Calculated properties

According to r2SCAN meta-GGA, AgPt4B in C2/c, no. 15 has a Re ε_r at 633 nm wavelength of -8.0 and an ε_2 at 633 nm of 18. At the r2SCAN meta-GGA level, Ir3Sr2O8 in C2/m, no. 12 shows a conduction-band effective mass of 2.70 mₑ. According to r2SCAN meta-GGA, Ca3Co2Ga3 in C2/m has a largest local spin moment inside an integration sphere of 1.37 μ_B. According to r2SCAN+rVV10, La3CTe in P2_1/m, no. 11 has a normalized volume derivative of the magnetic moment, (V/M)(dM/dV) of 1.48 and a bulk modulus B of 52.6 GPa. At the HSE06 hybrid DFT level, a disordered solid solution of Mo0.65Pt0.35S2 in R3m, no. 160 (remark: The cell didn't keep the structure that is given, since its atoms moved up to 1.4 Å from their sites, so its values are those of a distorted form) shows a calculated bandgap energy of 0.58 eV. According to r2SCAN+rVV10 and r2SCAN, LiInSe2 in Pna21 has a wavenumber ν̃ of the most intense IR line of 332 cm-1, an absolute infrared intensity of the most intense band of 169 km/mol, a total infrared absorption intensity of 911 km/mol and a highest infrared-active longitudinal optical mode frequency of 369 cm-1. According to r2SCAN meta-GGA, HfScPTe in R3m, no. 160 has a Fermi-level DOS projected onto Sc 3d orbitals (per eV per Sc atom) of 0.19, a Fermi-level DOS projected onto Hf 5d orbitals (per eV per Hf atom) of 0.27, a Fermi-level DOS projected onto P 3p orbitals (per eV per P atom) of 0.014, a Fermi-level DOS projected onto Te 5s orbitals (per eV per Te atom) of 0.002 and a Fermi-level DOS projected onto Te 5p orbitals (per eV per Te atom) of 0.019. At the r2SCAN meta-GGA level, KFrF4 in C2/c, no. 15 shows a per-atom electron population of the occupied K(3p) states of 6.0, a VBM-referenced center of mass of the occupied K 3p partial DOS of -9.10 eV, a per-atom electron population of the occupied F(2p) states of 5.4 and a VBM-referenced center of mass of the occupied F 2p partial DOS of -0.90 eV.